First-principles data

ScAl2N3 (space group Imm2) by DFT (PBEsol) → unit cell volume (12 atoms) 139.7 Å³
layered α-LiAlO<sub>2</sub> by r2SCAN meta-GGA → unit cell volume (hexagonal axes, 12 atoms) 95.76 Å³, volume per atom 7.980 Å³